Computed values

When Co9Ga8Ge2 [R-3m] is calculated with r2SCAN meta-GGA, the crystal density is 8.95 g cm⁻³ and the energy above the lowest-energy combination of other phases is 29 meV atom⁻¹.